Computed values

## rhombohedral Al$_{2}$VLa (space group R-3m)
DFT (r2SCAN) results
net magnetic moment: 0.00 μB per formula unit

## monoclinic W$_{2}$Tb$_{2}$C$_{3}$ (space group C2/m)
DFT (r2SCAN) results
remark: 4f moments left out
magnetic moment: 0.00 μB/formula unit

## trigonal CoCr$_{2}$MnGe$_{2}$ (space group P3m1)
vdW-DF-cx results
remark: not the ground state
total spin moment: 4.20 μB/formula unit

## monoclinic PtTeI$_{8}$ (space group P2)
optB86b-vdW results
total spin moment: 0.00 μB per formula unit

## FeAuI4 (space group I-4)
DFT (r2SCAN) results
M$_{tot}$ per f.u.: 0.00 μB

## cubic VNb$_{3}$N$_{4}$ (space group Pm-3m)
DFT (PBE) results
remark: another spin order may be lower
total spin moment: 1.11 μB/formula unit

## trigonal NiMg$_{2}$I$_{6}$ (space group P-31m)
r²SCAN+U+rVV10 results
magnetic moment per formula unit: 0.00 μB

## tetragonal NiPd$_{2}$Ta (space group P4/mmm)
WC results
net moment per formula unit: 0.00 μB

## hexagonal PbCuSm (space group P6$_{3}$mc)
DFT (r2SCAN) results
remark: 4f moments left out
net moment per formula unit: 0.00 μB

## rhombohedral HgMgO$_{2}$ (space group R-3m)
DFT (r2SCAN) results
magnetic moment: 0.00 μB per formula unit

## tetragonal AlCuPt$_{2}$Co$_{2}$ (space group P4mm)
DFT (PBEsol) results
remark: another spin order may be lower
magnetic moment: 3.17 μB/formula unit

## rhombohedral AuBaC$_{6}$ (space group R3m)
r²SCAN+rVV10 results
total magnetic moment: 0.00 μB/formula unit